Calculated properties

At the r2SCAN+rVV10 level, W2SeS3 (Pm) shows a G of 40.2 GPa, a modulus of elasticity in tension of 97.6 GPa, a Poisson's ratio of 0.21, a crystallographic density Dx of 8.01 g/cc, a modulus of hydrostatic compression of 37.9 GPa and an A^U of 6.5.
At the r2SCAN meta-GGA level, CaAg2Au4 intermetallic (I4/mmm) shows a G of 24.9 GPa, a modulus of elasticity in tension of 69.1 GPa, a Poisson's ratio of 0.39, a crystallographic density Dx of 12.7 g/cc, a modulus of hydrostatic compression of 102 GPa and an A^U of 0.96.
According to r2SCAN+rVV10, lithium magnesium indium oxide (LiMgInO3) (Imm2) has a G of 91 GPa and a modulus of elasticity in tension of 224 GPa.
According to r2SCAN+rVV10, C8H7O9Tb (P-1) has a G of 23.3 GPa, a modulus of elasticity in tension of 58.8 GPa, a Poisson's ratio of 0.26, a crystallographic density Dx of 2.93 g/cc, a modulus of hydrostatic compression of 39.6 GPa and an A^U of 1.3.
At the r2SCAN+rVV10 level, Ag2TeSe (Cm) shows a G of 10 GPa and a modulus of elasticity in tension of 29 GPa.
At the r2SCAN+U level, CaMg30TiO32 (P4/mmm) shows a G of 129 GPa and a modulus of elasticity in tension of 306 GPa.
At the r2SCAN+U level, manganese scandium oxide (MnSc2O4) (Fd-3m) shows a G of 68.4 GPa, a modulus of elasticity in tension of 179 GPa, a Poisson's ratio of 0.31, a crystallographic density Dx of 4.01 g/cc, a modulus of hydrostatic compression of 157 GPa and an A^U of 0.32.
At the r2SCAN meta-GGA level, MoPt2Zn intermetallic (P4/mmm) shows a G of 104 GPa, a modulus of elasticity in tension of 270 GPa, a Poisson's ratio of 0.30, a crystallographic density Dx of 15.6 g/cc, a modulus of hydrostatic compression of 229 GPa and an A^U of 0.64.